Simulation summary

Formula & Space group & System & Functional & Result \\
\hline
SrPtGa & Pnma & - & r²SCAN & Sr-site Vzz 2.84 ×10²¹ V/m²; Sr-site field-gradient asymmetry parameter 0.15; modulus of the strontium nuclear quadrupole coupling e²Qq/h 21.0 MHz; highest-frequency Sr NQR line 3.49 MHz; Ga-site Vzz 2.16 ×10²¹ V/m²; Ga-site field-gradient asymmetry parameter 0.56 \\
Ca4 O6 Ru1 & R-3c, #167 & (11-20) surface, outermost layer Ca2O2, subsurface Ca, from the bulk band edges & r²SCAN & surface ionization energy 2.77 eV \\
Bi2 Cu1 O12 Se4 & P2_1/c, #14 & - & r²SCAN & bandgap pressure coefficient αP 8.8 meV/GPa; calculated dE_g/d ln V -0.33 eV; calculated dE_g^dir/d ln V -2.63 eV; logarithmic volume derivative of the magnetic moment 0.00; bulk modulus of elasticity 37.9 GPa \\
O3 Pt1 Se1 & P2_1/m, #11 & - & HSE06 & calculated bandgap 3.30 eV \\